Computed values

Mg₂Cu₃Be (No. 194)
functional: r2SCAN
bulk modulus: 101 GPa

LaPd₅InP₂ (No. 123)
functional: r2SCAN
plasma frequency: 4.15 eV
rms Fermi velocity: 4.95 ×10⁵ m/s
resistivity times mean free path: 15.0 ×10⁻¹⁶ Ω m²
lowest plasma frequency: 4.09 eV
highest plasma frequency: 4.19 eV
resistivity times mean free path along best axis: 14.9 ×10⁻¹⁶ Ω m²

MgCd₂O₃ (No. 9)
functional: r2SCAN
elastic constant (C44): 24.0 GPa
elastic constant (C55): 21.4 GPa
elastic constant (C66): 32.7 GPa
elastic constant (C15): 17.9 GPa
elastic constant (C25): -13.0 GPa
elastic constant (C35): 1.3 GPa

RbAgPtF₆ (No. 149)
functional: r2SCAN
nearest neighbours (Pt–F): 1.95 Å
nearest neighbours (Ag–F): 2.45 Å
nearest neighbours (Rb–F): 2.81 Å

Ba₂Zn₂(PO₄)₂(TeO₃) (No. 14)
functional: r2SCAN
elastic constant (C11): 80.4 GPa
elastic constant (C12): 34.9 GPa
elastic constant (C13): 31.8 GPa
elastic constant (C22): 84.3 GPa
elastic constant (C23): 45.1 GPa
elastic constant (C33): 102 GPa

L12 trititanium aluminide
functional: r2SCAN
field gradient Vzz (Ti): -2.14 ×10²¹ V/m²
field gradient's asymmetry (Ti): 0.00
quadrupole coupling size (Ti): 12.8 MHz
highest NQR line (Ti): 2.74 MHz
field gradient Vzz (Al): -0.13 ×10²¹ V/m²
field gradient's asymmetry (Al): 0.00

V₆FeRu (No. 65)
functional: r2SCAN with spin–orbit coupling
orbital moments (spins along a, Ru): 0.005 μB

zinc-blende CdSe (F-43m)
functional: HSE06 with spin–orbit coupling
undoped carriers of each sign (900 K): 3.9e+15 per cm³

NaBa₃BiO₆ (No. 167)
functional: r2SCAN
bulk modulus: 82 GPa

Hf₄Ga₂S (No. 12)
functional: PBEsol
formation energy: -0.78 eV/atom

BaCdPF (No. 129)
functional: HSE06 with spin–orbit coupling
undoped Seebeck coefficient (a, 900 K): -339 μV/K
undoped Seebeck coefficient (c, 900 K): -1075 μV/K

YInBr₆ (No. 5)
functional: r2SCAN+rVV10
layer spacing in the crystal: 6.35 Å
shortest contact between layers: 3.87 Å

Ca₃Mg₂Cu₂As₄ (No. 164)
functional: PBEsol
remark: doubtful: the gap is so narrow that the bands may be inverted
electron effective mass: 0.39 m_e

Cu₂HfTe₂Se (No. 12), N incorporated on the Te sublattice, 4i position, fractional coordinates 0.42, 0, 0.63
functional: r2SCAN with HSE06 band edges
transition level above valence band (0/-1): 0.02 eV
transition level below conduction band (0/-1): 0.86 eV

Pd₁₄PtBi (No. 38)
functional: r2SCAN
formation energy: -0.04 eV/atom

Mn₂CuAl₃ (No. 65)
functional: r2SCAN
nearest neighbours (Cu–Al): 2.63 Å
nearest neighbours (Mn–Al): 2.63 Å